Rb3NaAuICl2 in Pm, No. 6 was studied in r²SCAN, where its average Na-site bond length (6 nearest neighbors) equals 3.167 Å.